Q: What does r2SCAN meta-GGA give for Pd$_{2}$MgY (P4/mmm)?
A: The number of 4d electrons per yttrium atom in filled states is 2.1, the barycentre of the filled part of the Y 4d band referenced to the Fermi energy is -2.51 eV, the number of 4d electrons per palladium atom in filled states is 9.5 and the barycentre of the filled part of the Pd 4d band referenced to the Fermi energy is -3.29 eV.